First-principles data

Mn2Mo (I4/mmm, no. 139) by r2SCAN+SOC (remark: doubtful) -> computed band gap 0.00 eV
InCl3 (C2/m, no. 12), n-type carriers by HSE06 + spin-orbit coupling -> Seebeck coefficient at 300 K (doping 1e+18 per cm³) -407 μV/K, Seebeck coefficient at 300 K (doping 1e+19 per cm³) -216 μV/K, Seebeck coefficient at 300 K (doping 1e+20 per cm³) -71 μV/K, Seebeck coefficient at 300 K (doping 1e+21 per cm³) -40 μV/K
LaCu2O4 (C2/c, no. 15) by r2SCAN+U -> energy of formation -1.87 eV per atom
Sr2BN2F (Pnma, no. 62), V(F) by r2SCAN with HSE06 band edges -> zero phonon line (hole capture at charge 0) 2.24 eV, relaxation energy (hole capture at charge 0) 0.93 eV, mean phonon energy (hole capture at charge 0) 36 meV, lower bound on the Huang Rhys factor (hole capture at charge 0) 25.8, classical barrier to nonradiative capture (hole capture at charge 0) 0.47 eV, emission peak if radiative (hole capture at charge 0) 1.32 eV
SrY2Al2Ge2Te3 (Cm) by r2SCAN+rVV10 -> density 4.94 g/cm³, energy above competing phases 60 meV/atom, cohesive energy 4.45 eV/atom
BaZrO3 (Imma, no. 74) by DFT (r2SCAN) -> energy of formation -3.60 eV per atom [measured: BaZrO3 (Pm-3m): formation enthalpy -1779.5 kJ/mol (298 K)]
TlCrF6 (R-3) by r2SCAN+rVV10 -> net moment 0.38 μB per atom
Sn5Se3Te2 (R-3m, no. 166) by MACE-MPA-0 (machine-learned potential) -> energy of formation -0.38 eV per atom
FeAlB4 (P6/mmm, no. 191) by DFT (r2SCAN) -> shear modulus 160 GPa, Young's modulus 379 GPa
Ag5Sb (Cmmm) by DFT (r2SCAN) -> nearest neighbours (Ag–Ag) 2.89 Å, nearest neighbours (Ag–Sb) 2.96 Å
Mg3Ni2Cu (Cmmm) by hybrid DFT (HSE06) -> lowest optical phonon at the zone centre (negative if imaginary) 46.52 cm⁻¹
Ca2LaAgF8 (I4/mmm) by DFT (r2SCAN) -> lattice thermal conductivity in its best direction at 300 K by the Boltzmann equation in r2SCAN 2.88 W/(m K)
NbFeNi4 (F-43m, no. 216) by r2SCAN + spin-orbit coupling -> spin magnetisation 0.56 T
Cs2KVF6 (R-3m, no. 166) by r2SCAN+U -> other spins edge below the valence band top 3.51 eV, other spins edge above the conduction band bottom 1.22 eV
Y2PoSe2 (Immm, no. 71) by r2SCAN+rVV10 -> mean electron mass 0.49 electron masses
β-GaO(OH) (Pmn21, no. 31) by DFT (r2SCAN) -> shear modulus 101 GPa, Young's modulus 249 GPa
Ra2HOAt (C2/m) by r2SCAN+rVV10 -> electron mass (at 12° from a) 0.54 m_e, electron mass (along b) 0.64 m_e, electron mass (at 12° from the normal to the ab plane) 2.1 m_e
marcasite-type OsSb2 by DFT (r2SCAN) -> mean electron mass 0.68 electron masses
InTeS (Cmcm, no. 63) by r2SCAN+rVV10 -> interband ε2 (3 eV) 9.5, interband ε2 (5 eV) 9.2
CaCuP (P63/mmc, no. 194), start: PBEsol by G₀W₀@PBEsol -> lifetime of electrons at 2 eV by G0W0 from PBEsol 8.1 fs, inelastic mean free path of electrons at 2 eV by G0W0 from PBEsol 3.5 nm, lifetime of holes at 2 eV by G0W0 from PBEsol 8.7 fs, inelastic mean free path of holes at 2 eV by G0W0 from PBEsol 3.4 nm, inelastic mean free path of electrons at 5 eV by G0W0 from PBEsol 0.9 nm
delta-SrSiO3, O(i) by r2SCAN with HSE06 band edges -> zero phonon line (hole capture at charge -2) 3.16 eV, relaxation energy (hole capture at charge -2) 1.09 eV, mean phonon energy (hole capture at charge -2) 58 meV, lower bound on the Huang Rhys factor (hole capture at charge -2) 18.8, classical barrier to nonradiative capture (hole capture at charge -2) 0.99 eV, emission peak if radiative (hole capture at charge -2) 2.08 eV
Cu2Ga2Te3S (C2), V on Cu's site by r2SCAN+rVV10 with HSE06 band edges -> zero phonon line (hole capture at charge 0) 1.19 eV, relaxation energy (hole capture at charge 0) 0.11 eV, emission peak if radiative (hole capture at charge 0) 1.08 eV, emission width at 300 K (hole capture at charge 0) 0.18 eV
Al5AsSb4 (R3m, no. 160), -0.8% equibiaxial strain in (0001) by DFT (r2SCAN) -> strain normal to the (0001) plane 0.412 %
FeIr5 (P4/mmm, no. 123) by DFT (r2SCAN) -> bulk modulus 326 GPa